Simulation summary

## Hg2GeSiP4 (#82)
r2SCAN with spin–orbit coupling results
remark: The undoped crystal's own electrons and holes change the coefficient by 10 μV/K or more up to 10¹⁸ per cm³ at 900 K, and the second set's often at heavier doping and lower temperature too. Those values hang on the gap, and on giving electrons and holes the same relaxation time. r2SCAN usually makes a gap too narrow. HSE06 gives these bands a gap of 1.43 eV
relaxation-time-normalized electrical conductivity of the undoped crystal at 600 K: 0.00023 ×10¹⁸ per Ω m s
relaxation-time-normalized electrical conductivity of the undoped crystal at 900 K: 0.013 ×10¹⁸ per Ω m s

## YThOsGa (Amm2)
r²SCAN results
yttrium electric field gradient (V_zz): 4.53 ×10²¹ V/m²
asymmetry parameter η of the Y EFG tensor: 0.85

## C4H8Cl2NpO3 (#15)
r2SCAN+rVV10 results
average electron effective mass: 13.00 m₀

## YHfIn6 (P4/mmm)
r²SCAN results
ε_2 at 0.5 eV excluding the intraband (Drude) term: 127
ε_2 at 0.75 eV excluding the intraband (Drude) term: 54
ε_2 at 1 eV excluding the intraband (Drude) term: 26
ε_2 at 1.25 eV excluding the intraband (Drude) term: 22
ε_2 at 1.5 eV excluding the intraband (Drude) term: 29
ε_2 at 2 eV excluding the intraband (Drude) term: 26

## Ni4ZrMg2Ge (#123)
GGA-PBEsol results
bulk modulus B_0: 132 GPa

## DyMoB4 (Pbam)
r²SCAN results
remark: 4f levels left out
calculated smallest direct gap: 0.44 eV

## Sn4HfSe10 (#164)
r2SCAN0 results
calculated direct gap E_g,dir: 2.508 eV

## Cr2N (#141)
r²SCAN results
mean imaginary dielectric constant ε₂ due to interband transitions at wavelengths of 800 to 2500 nm: 18

## zinc-blende NaCl
r²SCAN results
E_form: -1.99 eV atom⁻¹
experiment: NaCl (NaCl type, Fm-3m): formation enthalpy = -413 kJ/mol (298 K)

## Al3YN4 (#8), yttrium-site manganese
HSE results
zero-phonon line (ZPL) for hole capture at q = -1: 2.06 eV
E_rel (h⁺ capture at q = -1): 0.77 eV
average phonon energy ⟨ħω⟩ for hole trapping at a defect of charge -1: 74 meV
S (Huang–Rhys, lower bound) for h⁺ capture at q = -1: 10.4
classical activation energy for non-radiative capture of a hole by the defect with charge -1: 0.54 eV
PL peak position for radiative hole capture by the -1 charge state: 1.29 eV

## B2 AlCo (#221)
r2SCAN, with independent particles results
k (film, λ = 193 nm): 2.01
film refractive index at 193 nm: 2.47
thickness giving an optical density (OD) of 3 at a wavelength of 193 nm: 51 nm

## SnRu4Ti2Si (#141)
HSE results
calculated smallest direct gap: 0.77 eV
calculated E_gap with SO coupling: 0.77 eV

## LiBrO3 (#4)
r2SCAN with spin–orbit coupling results
spin splitting of the valence band: 5 meV
spin-orbit-induced spin splitting in the conduction band: 18 meV

## Pt3Sn2Ge2 (C2/m)
r²SCAN results
electronic DOS at the Fermi energy: 0.32 per eV per atom

## NiCo3Si4 (#146)
r²SCAN results
cobalt electric field gradient (V_zz): -0.68 ×10²¹ V/m²
asymmetry parameter η of the Co EFG tensor: 0.71
abs(C_Q) for Co: 6.89 MHz
highest-frequency Co NQR line: 1.40 MHz
nickel electric field gradient (V_zz): 0.71 ×10²¹ V/m²
asymmetry parameter η of the Ni EFG tensor: 0.00

## Ru2CaO6 (#162), (11-20) surface, d_slab = 10.4 Å
HSE results
E_vac − E_VBM: 5.49 eV

## AlHg2NaO4 (#132)
r²SCAN results
atomic volume: 18.2 Å³ per atom

## Sr2AuGeSi2 (Fmmm)
r²SCAN results
elastic stiffness constant C11: 178 GPa
elastic stiffness constant C12: 20.9 GPa
elastic stiffness constant C13: 40.7 GPa
elastic stiffness constant C22: 101 GPa
elastic stiffness constant C23: 22.0 GPa
elastic stiffness constant C33: 175 GPa

## orthorhombic Cu2GeSe3, -0.5% (001) biaxial strain
GGA-PBEsol results
lowest optical phonon frequency at Γ (imaginary shown as negative): 51.60 cm⁻¹

## Pd2ZrSb (#194), antimony-site gallium, site fraction 1/8
vdW-DF3-opt2 results
density of states within about 0.4 eV of the Fermi energy: 0.554 states/eV per atom

## Ni14PtSn (Amm2)
r²SCAN results
magnitude of the Pt spin magnetic moment with spin-orbit coupling: 0.17 Bohr magnetons
total spin mag. moment incl. SO coupling: 9.78 μB per formula unit

## Al4CoFe3 (#123)
r²SCAN results
G: 99.0 GPa
tensile modulus: 242 GPa
ν: 0.22
density: 5.66 g/cm3
B: 144 GPa
universal anisotropy index (5G_V/G_R + K_V/K_R − 6): 0.33

## Cu2Ni5Sb (#139), (001) surface, spin-unpolarized
r2SCAN+rVV10 results
work function Φ: 4.65 eV

## bixbyite Y2O3, yttrium-site silicon
HSE results
spin magnetic moment in the +2 charge state: 1 Bohr magnetons
spin magnetic moment in the +1 charge state: 0 Bohr magnetons
spin magnetic moment in the -1 charge state: 0 Bohr magnetons

## Fm-3m Al (110)/Pnma BaH2 (100) junction
r2SCAN+rVV10 results
remark: this method failed a lab check: work of separation
work of separation W_sep: 1.10 J/m²

## Nd(SO4)(OH) (P21/c)
r²SCAN results
E_form: -2.27 eV atom⁻¹

## AlNi9B8 (#63)
r²SCAN results
maximum ρλ over the transport axes: 23.7 ×10⁻¹⁶ Ω m²

## Al3Co4Si (#123)
GGA-PBEsol results
electrical resistivity along the a axis at room temperature: 6.9 μΩ cm
c-axis resistivity at room temperature: 7.2 μΩ cm

## Cm2ReO5 (#87)
r²SCAN results
atomic volume: 14.2 Å³ per atom

## ScLiS2 (#166), electrons in the conduction band
r2SCAN with spin–orbit coupling results
thermoelectric power at 600 K and a carrier density of 1e+18 cm⁻³: -647 uV/K
thermoelectric power at 600 K and a carrier density of 1e+19 cm⁻³: -449 uV/K
thermoelectric power at 600 K and a carrier density of 1e+20 cm⁻³: -256 uV/K
thermoelectric power at 600 K and a carrier density of 1e+21 cm⁻³: -96 uV/K

## Cd2Ge2P3As (C2)
HISS results
Debye temperature derived from elastic moduli: 343.5 K

## Sr2VWO6 (Fm-3m)
r2SCAN+U results
remark: has imaginary modes; without LO-TO splitting
top zone-centre optical mode: 769 cm⁻¹